Calculated properties

K2NaRhH6 in P-3m1; r2SCAN; unit-cell volume 165.0 Å³; number of atoms in the cell 10
Ti2Rh8ZnIn3Ga2 in I4/mmm; r2SCAN; unit-cell volume (Z = 2) 476.4 Å³
Tl2Sr2CaCu2O8 in I4/mmm; r2SCAN; unit-cell volume (Z = 2) 413.7 Å³
Sr2HgO2Cl2 in C2/m; MACE-MPA-0+D3(BJ) (machine-learned potential) (remark: doubtful: it relaxed to a cell whose proportions differ from the given one's by over 8%); unit-cell volume (Z = 2) 318.1 Å³; volume per atom 22.72 Å³
In4Al3N2As5 in R3m; r2SCAN; unit-cell volume (hexagonal axes, 42 atoms) 926.5 Å³
KCaVO4 in P-1; HSE06; unit-cell volume 525.3 Å³; number of formula units Z 4
VTi3Si4 in Pmmm; PBEsol; unit-cell volume 110.1 Å³; number of atoms in the cell 8
Sr4GaBi4 in P42/nmc; r2SCAN+rVV10; unit-cell volume 651.1 Å³; number of formula units Z 2; volume per atom 36.17 Å³